We ran r2SCAN on Ti2NbGa [P4/mmm, no. 123] and found that its magnetic moment per atom is 0.0 μ_B/atom. We ran HSE06 on AgBrF3 [P1, no. 1] and found that its largest absolute integrated magnetization in any Ag atomic sphere is 0.48 Bohr magnetons. We ran r2SCAN on FeNi6Zn2 [P-62m, no. 189] and found that its magnetic moment per atom is 0.6 μ_B/atom. We ran r2SCAN on AmO2 [Fm-3m] and found that its lowest zone-center optical phonon frequency (negative if imaginary) is 342.9 cm⁻¹.